First-principles data

[PBEsol+D3(BJ)] AgCN [P6mm] (remark: doubtful: it relaxed to a cell whose proportions differ from the given one's by over 8%): elastic modulus C44 = -0.63 GPa
[r2SCAN+rVV10] ZrTeSe [C2/m]: absorption cross section per particle volume (C_abs/V) for a small sphere immersed in water, 400 to 700 nm = 18 μm²/μm³, absorption cross section per particle volume (C_abs/V) for a small sphere immersed in water, 700 to 1350 nm = 3.0 μm²/μm³
[r2SCAN] Sc5Bi3 [Pnma, orthorhombic]: Sc 3d contribution to N(EF) in states per eV per Sc atom = 1.02, Bi 6s contribution to N(EF) in states per eV per Bi atom = 0.004, Bi 6p contribution to N(EF) in states per eV per Bi atom = 0.072
[vdW-DF2] CeNI [P4/nmm, tetragonal]: average volume per atom = 27.4 A^3/atom
[r2SCAN+rVV10] YNpCl6 [C2]: E_exf = 9.3 meV/Å², energy of exfoliation = 50 meV/atom, IE (monolayer) = 5.79 eV, E_vac − E_CBM (monolayer) = 3.90 eV
[PBEsol+DMFT] MgRh4CoGa2 [P4/mmm]: largest long-lived d-shell local moment in the paramagnetic state = 1.962 μ_B, largest instantaneous d-shell moment m_inst = 2.083 μ_B
[r2SCAN] Ag2SiS3 [P21/c]: B/G = 3.05, longitudinal elastic wave velocity (vl) = 3.71 km s⁻¹, vt = 1.77 km s⁻¹, average sound velocity = 2.00 km s⁻¹, characteristic Debye temperature Θ = 214 K, glass limit of κ_lat = 0.52 W/mK
[r2SCAN+rVV10 and r2SCAN] ReO3F (perrhenyl fluoride) [P2/c, monoclinic]: hole–LO-phonon Fröhlich coupling αh = 7.34, effective LO phonon energy ħω_LO = 57 meV
[HSE06] SnSi2O6 [C2/c], (100) surface, ending in 2 O over Si, from the bulk band edges: E_vac − E_VBM = 9.63 eV
[HSE06] PbV6O11 [C2/m, monoclinic]: calculated energy band gap = 1.20 eV
[HSEsol] (101)-oriented Co3Si surface [I4/mcm, tetragonal], film thickness 4.0 Å: density of states within about 0.2 eV of the Fermi energy = 0.352 states/eV per atom, spin polarisation near the Fermi level = -12.79 %, maximum spin magnetic moment on a single atom = 2.066 μ_B
[PBE] Ba3MgSb2O9 [P6_3/mmc, hexagonal]: ε∞ = 4.00
[HSE06] C8H20Cl4N2Pb [P2_1/c, monoclinic], S_Cl, atomic position 4e: 0.04, 0.69, 0.22 (remark: further charges may be stable; By its imaginary polar vibration the perfect crystal would distort at 0 K, and these numbers are for the undistorted form): (+1/0) charge transition level above the VBM = 0.93 eV, (+1/0) charge transition level below the CBM = 2.96 eV, (0/−1) charge transition level above the VBM = 1.02 eV, (0/−1) charge transition level below the CBM = 2.88 eV
[r2SCAN] CaAg2F4 [Cmmm]: energy above hull (E_hull) = 128 meV/atom, cohesive energy per atom = 3.97 eV atom⁻¹, ρ = 4.60 g/cm^3
[r2SCAN+rVV10] Y3Te2S [P-3m1, trigonal]: unscreened Drude plasma frequency ħω_p = 3.93 eV, minimum Drude plasma frequency over polarization directions = 3.54 eV, lowest bulk plasmon energy = 16.41 eV, plasmonic quality factor −ε1/ε2 at 633 nm = 0.44, fraction of incident sunlight absorbed by an opaque specimen = 47 %, luminous transmittance T_lum for a 10 nm thin film = 64 %
[HSE06] (100)-oriented KInTe2 surface [I4/mcm, tetragonal], film thickness 17.1 Å: average nearest-neighbor distance = 3.030 angstrom, z_max − z_min of the slab's atomic positions = 16.25 angstrom, smallest interatomic separation = 2.809 angstrom